{"compound": "BaSrCa2Sb2O", "space_group": "I4mm", "method": "r2SCAN and r2SCAN+rVV10", "remark": "signs depend on the cell's orientation", "electronic contribution to the electro-optic coefficient r13 [pm/V]": -0.83, "electronic contribution to the electro-optic coefficient r51 [pm/V]": -0.95, "electronic contribution to the electro-optic coefficient r33 [pm/V]": -0.20}
{"compound": "Zr₇O₁₁N₂", "space_group": "P1", "method": "DFT-r2SCAN", "remark": "signs depend on the cell's orientation", "electronic contribution to the electro-optic coefficient r33 [pm/V]": -0.56, "electronic contribution to the electro-optic coefficient r23 [pm/V]": 0.15, "electronic contribution to the electro-optic coefficient r13 [pm/V]": 0.19, "electronic contribution to the electro-optic coefficient r51 [pm/V]": 0.19, "electronic contribution to the electro-optic coefficient r11 [pm/V]": 0.08, "electronic contribution to the electro-optic coefficient r42 [pm/V]": 0.15}
{"compound": "Rb₂TiSi₆O₁₅", "space_group": "Cc", "method": "DFT-r2SCAN", "remark": "signs depend on the cell's orientation", "electronic contribution to the electro-optic coefficient r11 [pm/V]": -0.12, "electronic contribution to the electro-optic coefficient r21 [pm/V]": 0.02, "electronic contribution to the electro-optic coefficient r51 [pm/V]": 0.13, "electronic contribution to the electro-optic coefficient r31 [pm/V]": -0.08, "electronic contribution to the electro-optic coefficient r23 [pm/V]": 0.05, "electronic contribution to the electro-optic coefficient r62 [pm/V]": 0.02}
{"compound": "LaBS₃", "space_group": "Pna2₁", "method": "DFT-r2SCAN", "remark": "signs depend on the cell's orientation", "electronic contribution to the electro-optic coefficient r42 [pm/V]": -2.03, "electronic contribution to the electro-optic coefficient r23 [pm/V]": -2.00, "electronic contribution to the electro-optic coefficient r33 [pm/V]": 1.60, "electronic contribution to the electro-optic coefficient r13 [pm/V]": 0.44, "electronic contribution to the electro-optic coefficient r51 [pm/V]": 0.40}
{"compound": "half-Heusler TiPtGe", "method": "DFT-r2SCAN", "remark": "signs depend on the cell's orientation", "electronic contribution to the electro-optic coefficient r41 [pm/V]": 0.17}
{"compound": "alpha-quartz-type GaAsO₄", "method": "DFT-r2SCAN", "remark": "signs depend on the cell's orientation", "electronic contribution to the electro-optic coefficient r11 [pm/V]": -0.76, "electronic contribution to the electro-optic coefficient r41 [pm/V]": 0.00}
{"compound": "ordered Hg₀.₂₅Zn₀.₇₅S", "space_group": "Pmn2₁", "method": "DFT-r2SCAN", "remark": "signs depend on the cell's orientation", "electronic contribution to the electro-optic coefficient r33 [pm/V]": -2.33, "electronic contribution to the electro-optic coefficient r13 [pm/V]": 1.13, "electronic contribution to the electro-optic coefficient r51 [pm/V]": 1.10, "electronic contribution to the electro-optic coefficient r23 [pm/V]": 1.00, "electronic contribution to the electro-optic coefficient r42 [pm/V]": 0.97}
{"compound": "La₂AgCuO₂Te₂", "space_group": "P4̄m2", "method": "DFT-r2SCAN", "remark": "signs depend on the cell's orientation", "electronic contribution to the electro-optic coefficient r13 [pm/V]": 0.03, "electronic contribution to the electro-optic coefficient r51 [pm/V]": 0.04}
{"compound": "Sr₂Zn₂O₂TeS", "space_group": "P3m1", "method": "DFT-r2SCAN", "remark": "signs depend on the cell's orientation", "electronic contribution to the electro-optic coefficient r33 [pm/V]": -0.96, "electronic contribution to the electro-optic coefficient r51 [pm/V]": -0.51, "electronic contribution to the electro-optic coefficient r13 [pm/V]": -0.40, "electronic contribution to the electro-optic coefficient r22 [pm/V]": -0.37}
{"compound": "silver gallium aluminum selenide Ag₃Ga₂AlSe₆", "space_group": "I4̄", "method": "DFT-r2SCAN", "remark": "signs depend on the cell's orientation", "electronic contribution to the electro-optic coefficient r41 [pm/V]": 2.60, "electronic contribution to the electro-optic coefficient r63 [pm/V]": 2.52, "electronic contribution to the electro-optic coefficient r13 [pm/V]": -0.46, "electronic contribution to the electro-optic coefficient r51 [pm/V]": -0.47}
{"compound": "KYGeS₄", "space_group": "P2₁", "method": "r2SCAN and r2SCAN+rVV10", "remark": "signs depend on the cell's orientation", "electronic contribution to the electro-optic coefficient r22 [pm/V]": -1.68, "electronic contribution to the electro-optic coefficient r32 [pm/V]": 0.70, "electronic contribution to the electro-optic coefficient r52 [pm/V]": -0.07, "electronic contribution to the electro-optic coefficient r43 [pm/V]": 0.55, "electronic contribution to the electro-optic coefficient r12 [pm/V]": 0.33, "electronic contribution to the electro-optic coefficient r61 [pm/V]": 0.34}
{"compound": "Y₂Ag₂Se₃S", "space_group": "Cm", "method": "DFT-r2SCAN", "remark": "signs depend on the cell's orientation", "electronic contribution to the electro-optic coefficient r33 [pm/V]": -0.80, "electronic contribution to the electro-optic coefficient r11 [pm/V]": 0.62, "electronic contribution to the electro-optic coefficient r42 [pm/V]": 0.13, "electronic contribution to the electro-optic coefficient r53 [pm/V]": -0.34, "electronic contribution to the electro-optic coefficient r23 [pm/V]": 0.11, "electronic contribution to the electro-optic coefficient r31 [pm/V]": -0.37}
{"compound": "CaLaPTe", "space_group": "R3m", "method": "r2SCAN and r2SCAN+rVV10", "remark": "signs depend on the cell's orientation", "electronic contribution to the electro-optic coefficient r51 [pm/V]": 0.12, "electronic contribution to the electro-optic coefficient r13 [pm/V]": 0.11, "electronic contribution to the electro-optic coefficient r22 [pm/V]": 0.27, "electronic contribution to the electro-optic coefficient r33 [pm/V]": 1.49}
{"compound": "yttrium bismuth vanadium oxide YBi₃V₄O₁₆", "space_group": "C222", "method": "DFT-r2SCAN", "remark": "signs depend on the cell's orientation", "electronic contribution to the electro-optic coefficient r41 [pm/V]": 0.32, "electronic contribution to the electro-optic coefficient r63 [pm/V]": 0.25, "electronic contribution to the electro-optic coefficient r52 [pm/V]": 0.25}
{"compound": "Ca2ZnAsP", "space_group": "Cmc21", "method": "DFT-r2SCAN", "remark": "signs depend on the cell's orientation", "electronic contribution to the electro-optic coefficient r23 [pm/V]": 0.35, "electronic contribution to the electro-optic coefficient r33 [pm/V]": 1.09, "electronic contribution to the electro-optic coefficient r13 [pm/V]": -0.13, "electronic contribution to the electro-optic coefficient r51 [pm/V]": -0.14, "electronic contribution to the electro-optic coefficient r42 [pm/V]": 0.35}